First-principles data

crystal; symmetry; method; remark; result
Rb2MnI4; I4/mmm; hybrid DFT (HSE06); not the ground state; total magnetic moment 5.00 μB/formula unit
Ga2Ge3Se; I-4m2; r²SCAN+rVV10; -; net magnetic moment 0.00 μB/formula unit
Ba2Sb2O7; P-1; DFT (r2SCAN); -; total spin moment 0.00 μB per formula unit
RuTa2O7; Cm; r²SCAN+rVV10; -; net moment per formula unit 0.00 μB
NiAlF6; R-3; hybrid DFT (HSE06); "doubtful: the run may have ended in a false, metastable or unconverged electronic or spin state; other calculations of this phase find no net moment"; total spin moment 1.00 μB/formula unit
Bi16GeSi11O47(O2); P1; hybrid DFT (HSE06); -; net magnetic moment 0.00 μB/formula unit
Mn9Co8CdAl18; C2/m; DFT (r2SCAN); -; magnetic moment per formula unit 22.14 μB
PbGe2Se3; Cmc2_1; r²SCAN+rVV10; -; magnetic moment 0.00 μB/formula unit
Zr3TaCo8; R3m; DFT (r2SCAN); -; magnetic moment per formula unit 9.08 μB
Al3F11; C2/m; DFT (r2SCAN); -; net moment per formula unit 0.00 μB
CsAgTa2O6; R3m; DFT (r2SCAN); -; total spin moment 0.00 μB/formula unit
LiFeSbO4; Imma; DFT (r2SCAN); -; total spin moment 0.00 μB per formula unit
Bi4InSe5S2; C2/m; r²SCAN+rVV10; -; M_tot per f.u. 0.00 μB
LaC; I4/mmm; DFT (r2SCAN); -; magnetic moment 1.0 μB per formula unit
NaSrBi; P63/mmc; DFT (r2SCAN); -; magnetic moment 0.00 μB/formula unit
K2SrCd3; P6_3/mmc; DFT-PBE; -; total spin moment per formula unit 0.00 μB
CuZnTiO4; P4122; hybrid DFT (HSE06); -; total moment μ_tot 0.00 μB per formula unit
Na3InF6; P21/c; DFT (r2SCAN); -; magnetic moment per formula unit 0.00 μB
Pt7Al; Fm-3m; DFT (r2SCAN); -; net magnetic moment 0.00 μB per formula unit
EuPt2In; Pnma; DFT-PBE; -; total spin moment 6.77 μB per formula unit
Cr3SiP2; Pnma; DFT (r2SCAN); -; total magnetic moment 0.00 μB/formula unit
Na3GdCl6; R-3; DFT-PBE; -; net moment 7.0 μB/formula unit
Sr2FeOsO6; Fm-3m; r²SCAN+U; -; magnetic moment per formula unit 0.00 μB
Mn2P2S3Se3; R3; hybrid DFT (HSE06); -; total magnetic moment 0.00 μB per formula unit
MgYCo4; F-43m; r²SCAN+rVV10; -; net magnetic moment 5.57 μB per formula unit
FeB2; P6/mmm; PBEsol+SOC; -; magnetic moment 0.59 μB/formula unit
Bi3MnO7; Pm; r²SCAN+U; -; net magnetic moment 0.00 μB/formula unit
BeB2C2; P63/mmc; DFT (r2SCAN); -; magnetic moment 0.00 μB per formula unit
FeNi2Bi; C2/m; r²SCAN+rVV10; -; M_tot per f.u. 4.30 μB
Rb2VOF4; Pna2_1; r²SCAN+U; -; total magnetic moment 1.00 μB/formula unit
Ga2Ge2O7; P2_1/c; DFT (r2SCAN); -; magnetic moment per formula unit 0.00 μB
BaLa5Ir3; C2/m; DFT (r2SCAN); -; total spin moment per formula unit 0.00 μB